Simulation summary

According to DFT (PBEsol), Y8P4TeSe3 (Imm2) has a mean atomic volume of 23 Å^3/atom. At the r²SCAN+U level, VSbO₅ (C2/c) shows a mean atomic volume of 14 Å^3/atom. According to r2SCAN meta-GGA, CuZrF6 (I4/mmm) has an on-site magnetic moment m_Cu of 0.82 μB. At the DFT (PBEsol) level, TiRuO3 (P21/m) (remark: doubtful) shows a me* of 1.40 m_e. At the r2SCAN meta-GGA level, LaMg₄Rh (Pmma) shows a spectral width of the hyperbolic regime of 0.00 eV and an average interband contribution to Im(ε) in the 800–2500 nm range of 43. At the r²SCAN+rVV10 level, a hexagonal NiSb (101̄1)/tetragonal InGaP₂ (001) [zincblende (100)] stack shows a closest atomic contact across the interface of 2.23 Å and a potential step due to the interface dipole of 0.14 eV. According to BEEF-vdW, a free-standing 2D crystal of Zr₃NbTe₈ (R3̄m) (1 monolayer) has a cleavage energy Ecl of 0.2 J m⁻². At the r2SCAN meta-GGA level, TaPd15Sn4 (P4/mmm) shows an unscreened Drude plasma energy of 1.99 eV, a smallest eigenvalue of the unscreened plasma frequency tensor of 1.35 eV, a negative of the ratio of the real to the imaginary part of the permittivity at 633 nm of 0.24, a solar absorptivity of the opaque material of 37 %, a luminous transmittance of a 10 nm thick film of 15 % and a spectral width of the hyperbolic regime of 0.00 eV. At the r²SCAN+rVV10 level, a hexagonal BaAg₅ (112̄1)/hexagonal AlN (112̄0) stack (remark: this method failed a lab check: work of separation) shows an interfacial work of separation of 1.16 J m⁻². According to HSE06 hybrid DFT, Mg₂AlBiO₆ (R3) has a computed bandgap energy of 3.3 eV. At the r2SCAN meta-GGA level, CaAg₂Se₂ (P3̄m1) shows a single-axis rms displacement u_rms (Ag, 0 K) of 0.052 Å, a single-axis rms displacement u_rms (Ca, 0 K) of 0.055 Å and a single-axis rms displacement u_rms (Se, 0 K) of 0.044 Å. At the r²SCAN with HSE06 band edges level, Mn substituting for Ge (Mn_Ge) in ordered Ge₀.₅Si₀.₅S₂ (I4̄) shows a number of unpaired electrons in the +1 charge state of 2, a number of unpaired electrons in the 0 charge state of 3, a number of unpaired electrons in the -1 charge state of 4 and a number of unpaired electrons in the -2 charge state of 5.